Computed values

r²SCAN+rVV10 gives InTcI₆ (C2/m, #12) a hole mass (at 4° from the normal to the ab plane) of 1.1 m_e, a hole mass (along b) of 8.4 m_e and a hole mass (at 4° from a) of 17 m_e.